First-principles data

V2Nb2S5Te3 [Pm] was studied in r2SCAN (remark: another spin order may be lower), where its net moment equals 3.77 μB/formula unit.

PuTlLiBr6 [P-31c] was studied in r²SCAN+rVV10, where its net magnetic moment equals 4.00 μB per formula unit.

In4Ni4Sr3 [I-43m] was studied in r2SCAN, where its magnetic moment equals 0.00 μB per formula unit.

Rb2AgInBr6 [I4/m] was studied in r²SCAN+rVV10, where its total spin moment equals 0.00 μB per formula unit.